First-principles data

[GGA-PBEsol] monoclinic CsTlIn2Cl4 (#10): Voigt–Reuss–Hill shear modulus = 6.54 GPa, E_Hill = 17.78 GPa, VRH Poisson's ratio = 0.359, polycrystalline P-wave velocity = 2.607 km/s, transverse elastic wave velocity in the polycrystal = 1.221 km/s